Computed values

CaCo2O6 [P-31m] / optB86b-vdW / total spin moment 4.01 μB/formula unit
orthorhombic CuMg(OH)3 [P212121] / r²SCAN+U+rVV10 / total spin moment 0.00 μB/formula unit
ScCoB2 [Pnma] / r²SCAN / total spin moment 0.00 μB/formula unit
rhombohedral RbPrSe2 [R-3m] / r²SCAN+rVV10 (remark: 4f moments left out) / total spin moment 0.00 μB/formula unit
tetragonal CuAl3 [P4/mmm] / r²SCAN / total spin moment 0.00 μB/formula unit
orthorhombic Ta6Co5Cu [Immm] / BEEF-vdW (remark: another spin order may be lower) / total spin moment 8.51 μB/formula unit
triclinic NaSrAsTe3 [P1] / r²SCAN+rVV10 / total spin moment 0.00 μB/formula unit
Rb3DySc2O6 [P63/mcm] / HSE (remark: 4f moments left out) / total spin moment 0.00 μB/formula unit
monoclinic MnAsS4 [C2/m] / r²SCAN+rVV10 / total spin moment 2.25 μB/formula unit
monoclinic ZrTiVSe6 [Cm] / vdW-DF2 (remark: another spin order may be lower) / total spin moment 1.18 μB/formula unit
monoclinic Cu2SnTe3 [Cc] / r²SCAN+rVV10 / total spin moment 0.00 μB/formula unit
rhombohedral Cr2Se3 [R-3] / GGA-PBE / total spin moment 0.00 μB/formula unit
monoclinic Y5Ge2O12 [C2/m] / r²SCAN / total spin moment 1.00 μB/formula unit
hexagonal Zr5AlSb3 [P63/mcm] / r²SCAN / total spin moment 0.00 μB/formula unit
orthorhombic silver titanate (Ag2TiO3) [Imm2] / r²SCAN+rVV10 / total spin moment 0.00 μB/formula unit
MnP-type rhodium monoarsenide / r²SCAN / total spin moment 0.00 μB/formula unit